Within r2SCAN, As1 Sc4 Se4 [I4/m] is found to have an electric field gradient (EFG) Vzz at scandium nuclei of 1.61 ×10²¹ V/m², a Sc-site field-gradient asymmetry parameter of 0.49, a modulus of the scandium nuclear quadrupole coupling e²Qq/h of 8.56 MHz, a highest nuclear quadrupole resonance frequency of scandium of 1.79 MHz, an electric field gradient (EFG) Vzz at arsenic nuclei of 8.07 ×10²¹ V/m² and an As-site field-gradient asymmetry parameter of 0.00.
C2 Ge1 Sb1 Ti4 [P-6m2] was studied in r2SCAN, where its electric field gradient (EFG) Vzz at antimony nuclei equals -26.1 ×10²¹ V/m², its Sb-site field-gradient asymmetry parameter equals 0.00, its modulus of the antimony nuclear quadrupole coupling e²Qq/h equals 343 MHz and its highest nuclear quadrupole resonance frequency of antimony equals 103 MHz.
Cd2P2Se6 (cadmium phosphorus triselenide) [R-3] was studied in r2SCAN+rVV10, where its electric field gradient (EFG) Vzz at cadmium nuclei equals -1.68 ×10²¹ V/m², its Cd-site field-gradient asymmetry parameter equals 0.00, its electric field gradient (EFG) Vzz at phosphorus nuclei equals -0.135 ×10²¹ V/m², its P-site field-gradient asymmetry parameter equals 0.00, its electric field gradient (EFG) Vzz at selenium nuclei equals 43.7 ×10²¹ V/m² and its Se-site field-gradient asymmetry parameter equals 0.15.
F5 In1 Tl4 [I4] was studied in r2SCAN, where its electric field gradient (EFG) Vzz at thallium nuclei equals -4.18 ×10²¹ V/m², its Tl-site field-gradient asymmetry parameter equals 0.64, its electric field gradient (EFG) Vzz at indium nuclei equals -16.8 ×10²¹ V/m², its In-site field-gradient asymmetry parameter equals 0.00, its modulus of the indium nuclear quadrupole coupling e²Qq/h equals 314 MHz and its highest nuclear quadrupole resonance frequency of indium equals 52.4 MHz.
Within r2SCAN, NaCeAgS3 [P21/m] is found to have an electric field gradient (EFG) Vzz at cerium nuclei of 7.97 ×10²¹ V/m² and a Ce-site field-gradient asymmetry parameter of 0.37.
Within r2SCAN+rVV10, Au1 Ba2 N1 Ru1 [P4/mmm] is found to have an electric field gradient (EFG) Vzz at barium nuclei of -21.8 ×10²¹ V/m², a Ba-site field-gradient asymmetry parameter of 0.10, a modulus of the barium nuclear quadrupole coupling e²Qq/h of 124 MHz, a highest nuclear quadrupole resonance frequency of barium of 62.3 MHz, an electric field gradient (EFG) Vzz at ruthenium nuclei of -27.2 ×10²¹ V/m² and a Ru-site field-gradient asymmetry parameter of 0.00.
Cu1 Sn1 Ti1 Zn1 [Pmmm] was studied in r2SCAN, where its electric field gradient (EFG) Vzz at tin nuclei equals 17.7 ×10²¹ V/m² and its Sn-site field-gradient asymmetry parameter equals 0.19.
Mg1 O6 Si1 Te1 [P-31c] was studied in r2SCAN, where its electric field gradient (EFG) Vzz at tellurium nuclei equals 4.55 ×10²¹ V/m², its Te-site field-gradient asymmetry parameter equals 0.00, its electric field gradient (EFG) Vzz at oxygen nuclei equals -10.4 ×10²¹ V/m², its O-site field-gradient asymmetry parameter equals 0.90, its modulus of the oxygen nuclear quadrupole coupling e²Qq/h equals 6.46 MHz and its highest nuclear quadrupole resonance frequency of oxygen equals 1.74 MHz.
Mo1 Nb3 [P4/mmm] was studied in r2SCAN, where its electric field gradient (EFG) Vzz at molybdenum nuclei equals 0.33 ×10²¹ V/m², its Mo-site field-gradient asymmetry parameter equals 0.00, its modulus of the molybdenum nuclear quadrupole coupling e²Qq/h equals 0.177 MHz and its highest nuclear quadrupole resonance frequency of molybdenum equals 0.053 MHz.
Pd1 Sn6 Y2 [Cmmm] was studied in r2SCAN, where its electric field gradient (EFG) Vzz at yttrium nuclei equals 0.88 ×10²¹ V/m², its Y-site field-gradient asymmetry parameter equals 0.14, its electric field gradient (EFG) Vzz at palladium nuclei equals 0.61 ×10²¹ V/m², its Pd-site field-gradient asymmetry parameter equals 0.91, its modulus of the palladium nuclear quadrupole coupling e²Qq/h equals 9.68 MHz and its highest nuclear quadrupole resonance frequency of palladium equals 2.60 MHz.
Co4 Ga1 Ge3 [R3] was studied in r2SCAN, where its electric field gradient (EFG) Vzz at gallium nuclei equals -5.34 ×10²¹ V/m², its Ga-site field-gradient asymmetry parameter equals 0.00, its modulus of the gallium nuclear quadrupole coupling e²Qq/h equals 22.1 MHz, its highest nuclear quadrupole resonance frequency of gallium equals 11.0 MHz, its electric field gradient (EFG) Vzz at germanium nuclei equals -7.66 ×10²¹ V/m² and its Ge-site field-gradient asymmetry parameter equals 0.14.
Within r2SCAN, InGaMoO6 [P42nm] is found to have an electric field gradient (EFG) Vzz at indium nuclei of -6.05 ×10²¹ V/m², an In-site field-gradient asymmetry parameter of 0.78, a modulus of the indium nuclear quadrupole coupling e²Qq/h of 113 MHz, a highest nuclear quadrupole resonance frequency of indium of 17.9 MHz, an electric field gradient (EFG) Vzz at gallium nuclei of -1.38 ×10²¹ V/m² and a Ga-site field-gradient asymmetry parameter of 0.62.
Cs2Ca3Br8 [C2/m] was studied in r2SCAN+rVV10, where its electric field gradient (EFG) Vzz at cesium nuclei equals -6.64 ×10²¹ V/m², its Cs-site field-gradient asymmetry parameter equals 0.25, its modulus of the cesium nuclear quadrupole coupling e²Qq/h equals 0.551 MHz and its highest nuclear quadrupole resonance frequency of cesium equals 0.117 MHz.
Within r2SCAN+rVV10, PbSb2Te4 [R-3m] is found to have an electric field gradient (EFG) Vzz at lead nuclei of -1.52 ×10²¹ V/m² and a Pb-site field-gradient asymmetry parameter of 0.00.
Al3 Mg4 [P63/m] was studied in r2SCAN, where its electric field gradient (EFG) Vzz at aluminum nuclei equals -0.64 ×10²¹ V/m², its Al-site field-gradient asymmetry parameter equals 0.17, its modulus of the aluminum nuclear quadrupole coupling e²Qq/h equals 2.27 MHz and its highest nuclear quadrupole resonance frequency of aluminum equals 0.678 MHz.
Ca1 Pd1 Rh1 [Imma] was studied in r2SCAN, where its electric field gradient (EFG) Vzz at calcium nuclei equals -0.36 ×10²¹ V/m², its Ca-site field-gradient asymmetry parameter equals 0.00, its modulus of the calcium nuclear quadrupole coupling e²Qq/h equals 0.352 MHz, its highest nuclear quadrupole resonance frequency of calcium equals 0.075 MHz, its electric field gradient (EFG) Vzz at rhodium nuclei equals -4.34 ×10²¹ V/m² and its Rh-site field-gradient asymmetry parameter equals 0.68.
Br2 Mg1 Mn1 S4 Sb2 [C2/m] was studied in r2SCAN+rVV10, where its electric field gradient (EFG) Vzz at magnesium nuclei equals 0.32 ×10²¹ V/m², its Mg-site field-gradient asymmetry parameter equals 0.67, its modulus of the magnesium nuclear quadrupole coupling e²Qq/h equals 1.54 MHz, its highest nuclear quadrupole resonance frequency of magnesium equals 0.430 MHz, its electric field gradient (EFG) Vzz at manganese nuclei equals -3.20 ×10²¹ V/m² and its Mn-site field-gradient asymmetry parameter equals 0.17.
In1 Rb1 Se4 Y2 [P-6m2] was studied in r2SCAN+rVV10, where its electric field gradient (EFG) Vzz at rubidium nuclei equals -6.45 ×10²¹ V/m², its Rb-site field-gradient asymmetry parameter equals 0.00, its modulus of the rubidium nuclear quadrupole coupling e²Qq/h equals 20.8 MHz, its highest nuclear quadrupole resonance frequency of rubidium equals 10.4 MHz, its electric field gradient (EFG) Vzz at yttrium nuclei equals 0.90 ×10²¹ V/m² and its Y-site field-gradient asymmetry parameter equals 0.00.
Cl5 Co1 Cu1 K1 [C2/c] was studied in r2SCAN+U+rVV10, where its electric field gradient (EFG) Vzz at potassium nuclei equals 1.11 ×10²¹ V/m², its K-site field-gradient asymmetry parameter equals 0.35, its modulus of the potassium nuclear quadrupole coupling e²Qq/h equals 1.62 MHz, its highest nuclear quadrupole resonance frequency of potassium equals 0.827 MHz, its electric field gradient (EFG) Vzz at copper nuclei equals -14.0 ×10²¹ V/m² and its Cu-site field-gradient asymmetry parameter equals 0.02.
Within r2SCAN, Pd1 Rh1 Sn2 Sr1 [P4/nmm] is found to have an electric field gradient (EFG) Vzz at palladium nuclei of 6.84 ×10²¹ V/m², a Pd-site field-gradient asymmetry parameter of 0.00, a modulus of the palladium nuclear quadrupole coupling e²Qq/h of 109 MHz and a highest nuclear quadrupole resonance frequency of palladium of 32.7 MHz.
Within r2SCAN+rVV10, Cd3 In2 Te6 [C2] is found to have an electric field gradient (EFG) Vzz at indium nuclei of 3.86 ×10²¹ V/m², an In-site field-gradient asymmetry parameter of 0.97, a modulus of the indium nuclear quadrupole coupling e²Qq/h of 72.1 MHz and a highest nuclear quadrupole resonance frequency of indium of 11.1 MHz.
Ag1 Mg2 Se4 Sn1 [I-42m] was studied in r2SCAN+rVV10, where its electric field gradient (EFG) Vzz at silver nuclei equals -0.32 ×10²¹ V/m², its Ag-site field-gradient asymmetry parameter equals 0.00, its electric field gradient (EFG) Vzz at magnesium nuclei equals 0.36 ×10²¹ V/m², its Mg-site field-gradient asymmetry parameter equals 0.00, its modulus of the magnesium nuclear quadrupole coupling e²Qq/h equals 1.73 MHz and its highest nuclear quadrupole resonance frequency of magnesium equals 0.518 MHz.
Within r2SCAN, Ba3 Pt8 Zn1 [R3m] is found to have an electric field gradient (EFG) Vzz at zinc nuclei of -3.69 ×10²¹ V/m², a Zn-site field-gradient asymmetry parameter of 0.00, a modulus of the zinc nuclear quadrupole coupling e²Qq/h of 10.9 MHz and a highest nuclear quadrupole resonance frequency of zinc of 3.27 MHz.
Within r2SCAN, Mn1 Ru3 Y2 [R-3m] is found to have an electric field gradient (EFG) Vzz at yttrium nuclei of -0.89 ×10²¹ V/m², an Y-site field-gradient asymmetry parameter of 0.00, an electric field gradient (EFG) Vzz at manganese nuclei of -5.57 ×10²¹ V/m², a Mn-site field-gradient asymmetry parameter of 0.00, a modulus of the manganese nuclear quadrupole coupling e²Qq/h of 44.5 MHz and a highest nuclear quadrupole resonance frequency of manganese of 13.3 MHz.